Q: What does the Bethe-Salpeter equation (on r²SCAN's bands) give for Na3HTe (P63/mmc)?
A: The Bethe-Salpeter binding energy Eb of the first singlet exciton is 0.332 eV, the energy of the first bright exciton relative to the lowest singlet exciton is 25 meV, the total oscillator strength of the lowest bright exciton is 5.02 per nm³ and the E(S1) − E(T1) is 231.8 meV.